{"formula": "YBiSbO4Br", "sg": "I4/mmm", "xc": "DFT (r2SCAN)", "volume of the unit cell [Å³]": 538.0, "number of atoms in the cell": 32, "volume per atom [Å³]": 16.81}